DFT results

La4CuGa (P21/m); r²SCAN; unscreened plasma frequency: 2.34 eV; Fermi velocity vF (rms): 2.62 ×10⁵ m/s; ρλ: 25.3 ×10⁻¹⁶ Ω m²; ωp,min: 2.29 eV; maximum plasma frequency: 2.44 eV; ρ × λ (best axis): 23.5 ×10⁻¹⁶ Ω m²
MgSn₂Y (#121); r²SCAN; unscreened plasma frequency: 2.37 eV; Fermi velocity vF (rms): 5.32 ×10⁵ m/s; ρλ: 48.2 ×10⁻¹⁶ Ω m²; ωp,min: 2.07 eV; maximum plasma frequency: 2.51 eV; ρ × λ (best axis): 44.2 ×10⁻¹⁶ Ω m²
Zr5Si (Cmmm); r²SCAN; unscreened plasma frequency: 3.70 eV; Fermi velocity vF (rms): 2.76 ×10⁵ m/s; ρλ: 11.5 ×10⁻¹⁶ Ω m²; ωp,min: 2.22 eV; maximum plasma frequency: 4.36 eV; ρ × λ (best axis): 8.78 ×10⁻¹⁶ Ω m²
BiMg₃Zn (#11); r²SCAN; unscreened plasma frequency: 4.09 eV; Fermi velocity vF (rms): 7.43 ×10⁵ m/s; ρλ: 23.3 ×10⁻¹⁶ Ω m²; ωp,min: 3.43 eV; maximum plasma frequency: 4.44 eV; ρ × λ (best axis): 19.9 ×10⁻¹⁶ Ω m²
Al₂Pd₇Zr (#139); r²SCAN; unscreened plasma frequency: 3.46 eV; Fermi velocity vF (rms): 4.43 ×10⁵ m/s; ρλ: 22.3 ×10⁻¹⁶ Ω m²; ωp,min: 2.16 eV; maximum plasma frequency: 3.95 eV; ρ × λ (best axis): 17.5 ×10⁻¹⁶ Ω m²
AuSn4 (I41/a); r²SCAN; unscreened plasma frequency: 6.06 eV; Fermi velocity vF (rms): 8.79 ×10⁵ m/s; ρλ: 12.4 ×10⁻¹⁶ Ω m²; ωp,min: 5.94 eV; maximum plasma frequency: 6.30 eV; ρ × λ (best axis): 11.7 ×10⁻¹⁶ Ω m²
NTi₆ (#162); r²SCAN; unscreened plasma frequency: 2.25 eV; Fermi velocity vF (rms): 1.97 ×10⁵ m/s; ρλ: 21.0 ×10⁻¹⁶ Ω m²; ωp,min: 2.06 eV; maximum plasma frequency: 2.58 eV; ρ × λ (best axis): 15.4 ×10⁻¹⁶ Ω m²
CdPt₂Sr₂ (#71); r²SCAN; unscreened plasma frequency: 4.66 eV; Fermi velocity vF (rms): 6.82 ×10⁵ m/s; ρλ: 16.3 ×10⁻¹⁶ Ω m²; ωp,min: 3.71 eV; maximum plasma frequency: 5.11 eV; ρ × λ (best axis): 13.4 ×10⁻¹⁶ Ω m²
AgIn₃Sc₁₂ (#123); r²SCAN; unscreened plasma frequency: 2.01 eV; Fermi velocity vF (rms): 2.11 ×10⁵ m/s; ρλ: 29.0 ×10⁻¹⁶ Ω m²; ωp,min: 1.81 eV; maximum plasma frequency: 2.10 eV; ρ × λ (best axis): 26.2 ×10⁻¹⁶ Ω m²
Ho₂Rh₃Sn₅ (#36); r²SCAN; unscreened plasma frequency: 3.22 eV; Fermi velocity vF (rms): 4.55 ×10⁵ m/s; ρλ: 23.0 ×10⁻¹⁶ Ω m²; ωp,min: 1.43 eV; maximum plasma frequency: 4.88 eV; ρ × λ (best axis): 10.6 ×10⁻¹⁶ Ω m²
AgCl₈Cu₂Ir (#2); r2SCAN+U; unscreened plasma frequency: 0.97 eV; Fermi velocity vF (rms): 1.23 ×10⁵ m/s; ρλ: 68.5 ×10⁻¹⁶ Ω m²; ωp,min: 0.68 eV; maximum plasma frequency: 1.27 eV; ρ × λ (best axis): 41.4 ×10⁻¹⁶ Ω m²
MnNiZr (#74); r²SCAN; unscreened plasma frequency: 3.38 eV; Fermi velocity vF (rms): 2.98 ×10⁵ m/s; ρλ: 14.6 ×10⁻¹⁶ Ω m²; ωp,min: 3.22 eV; maximum plasma frequency: 3.58 eV; ρ × λ (best axis): 13.0 ×10⁻¹⁶ Ω m²
La₇Rh₅ (#12); r²SCAN; unscreened plasma frequency: 2.78 eV; Fermi velocity vF (rms): 3.70 ×10⁵ m/s; ρλ: 25.2 ×10⁻¹⁶ Ω m²; ωp,min: 2.63 eV; maximum plasma frequency: 3.05 eV; ρ × λ (best axis): 20.5 ×10⁻¹⁶ Ω m²
Mg3Zr4 (P63/m); r²SCAN; unscreened plasma frequency: 2.09 eV; Fermi velocity vF (rms): 2.18 ×10⁵ m/s; ρλ: 27.9 ×10⁻¹⁶ Ω m²; ωp,min: 1.79 eV; maximum plasma frequency: 2.60 eV; ρ × λ (best axis): 17.1 ×10⁻¹⁶ Ω m²
AuBa₂Bi₄Pt₃ (#115); r2SCAN+rVV10; unscreened plasma frequency: 3.86 eV; Fermi velocity vF (rms): 5.66 ×10⁵ m/s; ρλ: 20.3 ×10⁻¹⁶ Ω m²; ωp,min: 2.38 eV; maximum plasma frequency: 4.42 eV; ρ × λ (best axis): 16.1 ×10⁻¹⁶ Ω m²
As₂LaZn (#129); r²SCAN; unscreened plasma frequency: 3.77 eV; Fermi velocity vF (rms): 6.44 ×10⁵ m/s; ρλ: 24.4 ×10⁻¹⁶ Ω m²; ωp,min: 1.99 eV; maximum plasma frequency: 4.40 eV; ρ × λ (best axis): 18.5 ×10⁻¹⁶ Ω m²
Pd2CuAl (P4/mmm); r²SCAN; unscreened plasma frequency: 4.89 eV; Fermi velocity vF (rms): 8.13 ×10⁵ m/s; ρλ: 17.6 ×10⁻¹⁶ Ω m²; ωp,min: 4.27 eV; maximum plasma frequency: 5.94 eV; ρ × λ (best axis): 12.6 ×10⁻¹⁶ Ω m²
RbP (Pnma); r2SCAN+rVV10; unscreened plasma frequency: 3.22 eV; Fermi velocity vF (rms): 6.72 ×10⁵ m/s; ρλ: 36.0 ×10⁻¹⁶ Ω m²; ωp,min: 0.33 eV; maximum plasma frequency: 5.43 eV; ρ × λ (best axis): 13.6 ×10⁻¹⁶ Ω m²
IrNi (#166); r²SCAN; unscreened plasma frequency: 7.23 eV; Fermi velocity vF (rms): 4.90 ×10⁵ m/s; ρλ: 5.45 ×10⁻¹⁶ Ω m²; ωp,min: 5.98 eV; maximum plasma frequency: 7.78 eV; ρ × λ (best axis): 5.07 ×10⁻¹⁶ Ω m²
Zr2Co2Zn (Immm); r²SCAN; unscreened plasma frequency: 3.25 eV; Fermi velocity vF (rms): 3.30 ×10⁵ m/s; ρλ: 17.5 ×10⁻¹⁶ Ω m²; ωp,min: 2.33 eV; maximum plasma frequency: 4.06 eV; ρ × λ (best axis): 12.6 ×10⁻¹⁶ Ω m²
Sr2Ga2Sn3 (C2/m); r²SCAN; unscreened plasma frequency: 3.95 eV; Fermi velocity vF (rms): 7.28 ×10⁵ m/s; ρλ: 25.6 ×10⁻¹⁶ Ω m²; ωp,min: 2.18 eV; maximum plasma frequency: 5.25 eV; ρ × λ (best axis): 16.2 ×10⁻¹⁶ Ω m²
Mo₈V₃ (#12); r²SCAN; unscreened plasma frequency: 6.75 eV; Fermi velocity vF (rms): 7.15 ×10⁵ m/s; ρλ: 8.29 ×10⁻¹⁶ Ω m²; ωp,min: 6.37 eV; maximum plasma frequency: 7.14 eV; ρ × λ (best axis): 7.63 ×10⁻¹⁶ Ω m²
As₅Ca₂Cu₆ (#139); r²SCAN; unscreened plasma frequency: 3.28 eV; Fermi velocity vF (rms): 5.73 ×10⁵ m/s; ρλ: 27.7 ×10⁻¹⁶ Ω m²; ωp,min: 2.99 eV; maximum plasma frequency: 3.41 eV; ρ × λ (best axis): 26.2 ×10⁻¹⁶ Ω m²
Mg₆SnZn₂ (#71); r²SCAN; unscreened plasma frequency: 5.29 eV; Fermi velocity vF (rms): 7.84 ×10⁵ m/s; ρλ: 14.7 ×10⁻¹⁶ Ω m²; ωp,min: 4.62 eV; maximum plasma frequency: 5.70 eV; ρ × λ (best axis): 12.5 ×10⁻¹⁶ Ω m²